compound	method	remark	conduction band step from ZnS0.0625Se0.9375 to AlAs [eV]
ZnS0.0625Se0.9375/AlAs on GaAs(110)	HSE06 with spin–orbit coupling	this method failed a lab check: barrier for electrons	0.182